{"compound": "Pr2NiO4", "space_group": "Cmce", "method": "r2SCAN+U", "remark": "has imaginary modes", "most imaginary phonon frequency [1/cm]": -40, "highest phonon frequency ω_max [1/cm]": 709}
{"compound": "Ba3Cr2SbO9", "space_group": "Ama2, orthorhombic", "method": "r2SCAN+U", "remark": "has imaginary modes", "most imaginary phonon frequency [1/cm]": -160}
{"compound": "Tl4PbSe3", "space_group": "I4/mcm", "method": "r2SCAN+rVV10", "remark": "has imaginary modes", "most imaginary phonon frequency [1/cm]": -71}
{"compound": "AlPSe2S2", "space_group": "P222, orthorhombic", "method": "r2SCAN+rVV10", "remark": "has imaginary modes", "most imaginary phonon frequency [1/cm]": -15, "highest phonon frequency ω_max [1/cm]": 591, "zone-center wavenumber νLO of the highest longitudinal mode [1/cm]": 591}
{"compound": "elpasolite Cs2NaLaCl6", "method": "r2SCAN+rVV10", "remark": "has imaginary modes", "most imaginary phonon frequency [1/cm]": -31, "highest phonon frequency ω_max [1/cm]": 296, "zone-center wavenumber νLO of the highest longitudinal mode [1/cm]": 295}
{"compound": "potassium sodium yttrium fluoride K2NaYF6", "space_group": "Fm-3m, cubic", "method": "r²SCAN", "remark": "has imaginary modes", "most imaginary phonon frequency [1/cm]": -94, "highest phonon frequency ω_max [1/cm]": 520}
{"compound": "AgV2AsO8", "space_group": "P-3m1, trigonal", "method": "r²SCAN", "remark": "has imaginary modes", "most imaginary phonon frequency [1/cm]": -113, "highest phonon frequency ω_max [1/cm]": 1047, "zone-center wavenumber νLO of the highest longitudinal mode [1/cm]": 1047}
{"compound": "Bi2MoO6", "space_group": "Cmce", "method": "r²SCAN", "remark": "has imaginary modes", "most imaginary phonon frequency [1/cm]": -362, "highest phonon frequency ω_max [1/cm]": 921}
{"compound": "LiScAs2O7", "space_group": "C2, monoclinic", "method": "r²SCAN", "remark": "has imaginary modes", "most imaginary phonon frequency [1/cm]": -44, "highest phonon frequency ω_max [1/cm]": 1007, "zone-center wavenumber νLO of the highest longitudinal mode [1/cm]": 1007}